Computed values

Compound	Symmetry	System	Theory	Result
NbMn₈Ru₃	P3m1, no. 156	-	PBEsol+DMFT	Sommerfeld parameter γ 44.16 mJ/(mol K²)
fluorite-type PtSn₂	-	-	PBEsol	lowest zone-center optical phonon frequency (negative if imaginary) 131.1 1/cm; mean coefficient of linear thermal expansion at T = 300 K 11.55 ppm/°C; mode-averaged Grüneisen parameter at T = 300 K 2.042; Cp(300 K) 75.15 J/(mol K); S_298.15 128.58 J/(mol K)
CuMgInF₆	P4₂nm, no. 102	-	r²SCAN	E above hull 108 meV/atom; crystal binding energy relative to isolated atoms 4.20 eV/atom; electronic density of states at the Fermi level N(EF) 0.10 per eV per atom; bare Sommerfeld coefficient 2.16 mJ/(mol K²); theoretical density 4.61 g/cc
MgCdGe₂P₄	I4̄, no. 82	-	r²SCAN	average atomic volume at 300 K 22.39 Å^3/atom; mass density at 300 K 3.76 g/cc; bulk modulus K0 in the static approximation 72 GPa; B(0 K) 71 GPa; B(300 K) 71 GPa; isobaric heat capacity at 300 K 176.0 J/(mol K)
Ba₂Bi₂O₂Te₃	C2/m, no. 12	-	r²SCAN+rVV10	Cv (T = 50 K) 111.6 J/(mol K); Cv (T = 100 K) 164.7 J/(mol K); Cv (T = 200 K) 198.9 J/(mol K); Cv (T = 298 K) 211.5 J/(mol K); Cv (T = 600 K) 220.5 J/(mol K); Cv (T = 1000 K) 223.2 J/(mol K)
ScCo₄Ru	F4̄3m, no. 216	-	r²SCAN	E above hull 42 meV/atom; crystal binding energy relative to isolated atoms 5.02 eV/atom; electronic density of states at the Fermi level N(EF) 0.58 per eV per atom; bare Sommerfeld coefficient 8.22 mJ/(mol K²); theoretical density 8.26 g/cc
monoclinic Li₂Fe(SO₄)₂	-	-	r²SCAN+U	Cv (T = 50 K) 32 J/(mol K); Cv (T = 100 K) 88 J/(mol K); Cv (T = 200 K) 164 J/(mol K); Cv (T = 298 K) 211 J/(mol K); Cv (T = 600 K) 278 J/(mol K); Cv (T = 1000 K) 306 J/(mol K)
Os₅Pt	Cmmm, no. 65	-	r²SCAN, harmonic	upper bound over lower bound of the lowest forbidden phonon frequency range (DFT-r2SCAN, 1 if there is none) 1; phonon zero-point energy computed with the r2SCAN functional 26.6 meV/atom; vib. entropy (298 K, r2SCAN) 211.2 J/(mol K)
BaRu₂O₆	Pbam, no. 55	(010) facet, slab thickness = 10.1 Å	PBEsol+DMFT	Sommerfeld parameter γ 33.381 mJ/(mol K²)
K₂PdO₂	Immm, no. 71	-	r²SCAN	vibrational entropy at 50 K 12.0 J/(mol K); vibrational entropy at 100 K 43.5 J/(mol K); vibrational entropy at 200 K 99.0 J/(mol K); vibrational entropy at 298 K 139.5 J/(mol K); vibrational entropy at 600 K 220.0 J/(mol K); vibrational entropy at 1000 K 282.0 J/(mol K)
LaInSn₂	P4/mmm, no. 123	-	r²SCAN	E above hull 0.0 meV/atom; crystal binding energy relative to isolated atoms 3.81 eV/atom; electronic density of states at the Fermi level N(EF) 0.46 per eV per atom; bare Sommerfeld coefficient 4.32 mJ/(mol K²); theoretical density 7.43 g/cc; formation energy with SOC -0.596 eV/atom
ZrFeRh₄Zn₂	P4/mmm, no. 123	-	r²SCAN	E above hull 0.0 meV/atom; crystal binding energy relative to isolated atoms 5.01 eV/atom; electronic density of states at the Fermi level N(EF) 0.17 per eV per atom; bare Sommerfeld coefficient 3.12 mJ/(mol K²); theoretical density 10.03 g/cc
BaCuSi	P6₃/mmc, no. 194	-	a learned potential, harmonic, at constant volume, on a structure that the potential relaxed and DFT didn't	MLIP harmonic CV(298 K) 71.4 J/(mol K)
Ba₂CuZrTe₅	Cmc2₁, no. 36	-	r²SCAN+rVV10	E above hull 54 meV/atom; crystal binding energy relative to isolated atoms 4.28 eV/atom; electronic density of states at the Fermi level N(EF) 0.39 per eV per atom; bare Sommerfeld coefficient 8.37 mJ/(mol K²); theoretical density 6.02 g/cc; formation energy with SOC -1.270 eV/atom
YPt7Sn2P2	I4/mmm	-	r²SCAN	E above hull 70 meV/atom; crystal binding energy relative to isolated atoms 5.49 eV/atom; electronic density of states at the Fermi level N(EF) 0.30 per eV per atom; bare Sommerfeld coefficient 8.5 mJ/(mol K²); theoretical density 12.72 g/cc; formation energy with SOC -0.689 eV/atom
Cu₂AgGa₈	C2/m, no. 12	-	r²SCAN	E above hull 144 meV/atom; crystal binding energy relative to isolated atoms 2.95 eV/atom; electronic density of states at the Fermi level N(EF) 0.34 per eV per atom; bare Sommerfeld coefficient 8.9 mJ/(mol K²); theoretical density 6.87 g/cc
MgCo₆SbAs₃	P6̄m2, no. 187	-	r²SCAN	E above hull 163 meV/atom; crystal binding energy relative to isolated atoms 3.81 eV/atom; electronic density of states at the Fermi level N(EF) 0.39 per eV per atom; bare Sommerfeld coefficient 10.1 mJ/(mol K²); theoretical density 7.95 g/cc; formation energy with SOC -0.065 eV/atom
Sr₄NiZn₃	Pmm2, no. 25	-	r²SCAN	E above hull 32 meV/atom; crystal binding energy relative to isolated atoms 2.17 eV/atom; electronic density of states at the Fermi level N(EF) 0.66 per eV per atom; bare Sommerfeld coefficient 12.40 mJ/(mol K²); theoretical density 4.20 g/cc
MgMn₂C	R3m, no. 160	-	PBEsol+DMFT	Sommerfeld parameter γ 53.60 mJ/(mol K²)
Sr3Ca3Ru4O14	P1	-	r²SCAN	E above hull 20 meV/atom; crystal binding energy relative to isolated atoms 5.43 eV/atom; electronic density of states at the Fermi level N(EF) 0.19 per eV per atom; bare Sommerfeld coefficient 11.0 mJ/(mol K²); theoretical density 5.55 g/cc
Ba₂Co₃P₃	Immm, no. 71	-	PBEsol+DMFT	Sommerfeld parameter γ 110.96 mJ/(mol K²)
Nb₂Mn₃Al	P6₃/mmc, no. 194	-	PBEsol+DMFT	Sommerfeld parameter γ 64.14 mJ/(mol K²)
Sr₆Sb₂PS	P2₁/c, no. 14	-	r²SCAN+rVV10	E above hull 94 meV/atom; crystal binding energy relative to isolated atoms 3.79 eV/atom; electronic density of states at the Fermi level N(EF) 0.23 per eV per atom; bare Sommerfeld coefficient 5.5 mJ/(mol K²); theoretical density 3.93 g/cc; formation energy with SOC -1.404 eV/atom
anti-CdI2-type dititanium oxide (Ti2O)	P3̄m1, no. 164	-0.5% uniaxial strain parallel to [0001]	PBEsol+DMFT	Sommerfeld parameter γ 2.904 mJ/(mol K²)
Ti₄CuAlC₂	P6̄m2, no. 187	-	r²SCAN	E above hull 95 meV/atom; crystal binding energy relative to isolated atoms 5.80 eV/atom; electronic density of states at the Fermi level N(EF) 0.52 per eV per atom; bare Sommerfeld coefficient 9.84 mJ/(mol K²); theoretical density 4.74 g/cc
TiFeGe	P-62m	-	r²SCAN	E above hull 17 meV/atom; crystal binding energy relative to isolated atoms 4.91 eV/atom; electronic density of states at the Fermi level N(EF) 0.51 per eV per atom; bare Sommerfeld coefficient 3.63 mJ/(mol K²); theoretical density 6.93 g/cc
Y₂Pt₃AlSi₄	P4̄m2, no. 115	-	r²SCAN	E above hull 9 meV/atom; crystal binding energy relative to isolated atoms 5.82 eV/atom; electronic density of states at the Fermi level N(EF) 0.26 per eV per atom; bare Sommerfeld coefficient 6.1 mJ/(mol K²); theoretical density 8.73 g/cc; formation energy with SOC -1.063 eV/atom
Cs₂Pu₃O₆	C2/m, no. 12	-	r²SCAN	E above hull 35 meV/atom; crystal binding energy relative to isolated atoms 5.45 eV/atom; electronic density of states at the Fermi level N(EF) 0.39 per eV per atom; bare Sommerfeld coefficient 10.0 mJ/(mol K²); theoretical density 7.81 g/cc; formation energy with SOC -2.895 eV/atom
CoPd3Ni3	R3m	-	PBEsol+DMFT	Sommerfeld parameter γ 114.24 mJ/(mol K²)
MnCoRuSb	F4̄3m, no. 216	-	r²SCAN	E above hull 43 meV/atom; crystal binding energy relative to isolated atoms 4.38 eV/atom; electronic density of states at the Fermi level N(EF) 0.32 per eV per atom; bare Sommerfeld coefficient 2.96 mJ/(mol K²); theoretical density 9.79 g/cc; formation energy with SOC -0.172 eV/atom
ScMoGe	P4/nmm, no. 129	-	r²SCAN	E above hull 52 meV/atom; crystal binding energy relative to isolated atoms 5.07 eV/atom; electronic density of states at the Fermi level N(EF) 0.73 per eV per atom; bare Sommerfeld coefficient 5.19 mJ/(mol K²); theoretical density 6.69 g/cc
ordered Ta₀.₅Nb₀.₅N	Cmc2₁, no. 36	-	PBEsol+DMFT	Sommerfeld parameter γ 0.154 mJ/(mol K²)